Formula; Symmetry; System; Theory; Remark; Result
SrGaBO4; Cc; -; DFT-r2SCAN; -; magnetic moment per atom 0.00 μB/atom
cubic CsMnF3; Pm-3m; -; r²SCAN+U; -; magnetic moment per atom 0.00 μB/atom
TiCl2; Fm-3m; -; DFT-PBEsol; -; V/N 19.1 Å³/atom
rhombohedral SrSn(CO3)2; R3m; -; DFT-r2SCAN; -; E_f -1.87 eV atom⁻¹
PdNiGeSi; Pm; -; DFT-r2SCAN; -; density of states within about 0.2 eV of the Fermi energy 0.261 states/eV per atom
cubic ordered CsHg0.5Cd0.5F3; Fm-3m; -; PBE0; -; magnetic moment per atom 0.00 μB/atom
trigonal HgAs2O6; P-31m; -; DFT-PBEsol; without LO-TO splitting; highest-frequency Γ mode without LO–TO splitting 704 cm⁻¹
cubic LaH2; -; -; DFT-PBEsol; -; "density of states within about 0.2 eV of the Fermi energy 0.315 states/eV per atom; mean Fermi velocity ⟨vF⟩ 5.115 10⁵ m/s; isotropic shear modulus μ (Hill approximation) 32.94 GPa; isotropic Young's modulus in the Voigt–Reuss–Hill (VRH) scheme 84.92 GPa; elastic modulus C11 92.22 GPa; elastic modulus C12 54.42 GPa"
tetragonal HfSiO4; I41/amd; -; DFT-PBEsol; doubtful; effective mass of electrons 9.19 m₀
SrPtCd2; Cmcm; -; DFT-r2SCAN; -; "integrated solar absorptance A_sol of an optically flat surface 38 %; negative of the ratio of the real to the imaginary part of the permittivity at 633 nm 0.47; reflectance at 633 nm 64 %; visible light transmittance of a film 10 nm thick 33 %; difference in reflectivity between polarization directions at a wavelength of 633 nm 17 points; imaginary part of the interband dielectric function averaged over 800–2500 nm 32.7"
hexagonal Sc2Al3C3N; P63/mmc; -; DFT-r2SCAN; -; magnetic moment per atom 0.00 μB/atom
RbAuH2; I4/mcm; -; r²SCAN+rVV10; -; E_f -0.30 eV atom⁻¹
SrNdON; P4/mmm; temperature: 600, doping: 20; scattering in proportion to the density of states in r²SCAN; -; "Seebeck coefficient α with DOS-proportional scattering at an n-type carrier density of 10²⁰ cm⁻³ and 600 K -48 uV/K; thermoelectric power for 10²⁰ holes/cm³ at 600 K in the DOS scattering model 138 uV/K"
KSnAs; P63mc; -; DFT-PBEsol; -; E_f -0.39 eV atom⁻¹
rhombohedral VFeCoBe; R-3m; -; DFT-r2SCAN; -; "E_coh per atom 4.65 eV atom⁻¹; DOS at EF 0.015 per eV per atom"
K2Ni3As3; P-6m2; -; r²SCAN+rVV10; -; "crystal density 4.69 g/cm3; E_coh per atom 3.62 eV atom⁻¹; DOS at EF 0.60 per eV per atom"